DFT results

formula	symmetry	functional	result
Sr2PtAu3Ge4	P-4m2	r²SCAN	unit cell volume (10 atoms) 211.1 Å³
Be<sub>4</sub>B	P4/nmm, tetragonal	PBE0	unit cell volume 78.10 Å³; number of formula units Z 2; volume per atom 7.810 Å³
In<sub>4</sub>SnSe<sub>7</sub>	Pc, monoclinic	r2SCAN+rVV10	unit cell volume 744.2 Å³; number of formula units Z 2
C<sub>18</sub>H<sub>12</sub>N<sub>2</sub>O<sub>2</sub>	C2, monoclinic	r2SCAN+D3(BJ)	unit cell volume (Z = 2) 669.3 Å³
LaThTaO<sub>6</sub>	Cc, monoclinic	r²SCAN	unit cell volume (Z = 4) 509.4 Å³
RbRhF5	Imma	r²SCAN	unit cell volume (28 atoms) 482.7 Å³
Na<sub>2</sub>MgCuF<sub>6</sub>	R3, rhombohedral	PBEsol	unit cell volume (hexagonal axes, 60 atoms) 720.0 Å³
Be<sub>2</sub>Cd<sub>2</sub>Se<sub>3</sub>Te	Pm, monoclinic	optB88-vdW	unit cell volume 195.5 Å³; number of formula units Z 1; volume per atom 24.43 Å³
Sc<sub>2</sub>GaN<sub>3</sub>	C2/m, monoclinic	PBEsol	unit cell volume 255.6 Å³; number of formula units Z 4
chalcopyrite ZnSnAs<sub>2</sub>	-	r2SCAN+D4	unit cell volume 400.2 Å³; number of atoms in the cell 16
TlBiCl<sub>6</sub>	R-3m, rhombohedral	r²SCAN	unit cell volume (hexagonal axes) 795.1 Å³; number of atoms in the cell 24; volume per atom 33.13 Å³
AuSb3	P4/mmm	PBE	unit cell volume (Z = 1) 113.2 Å³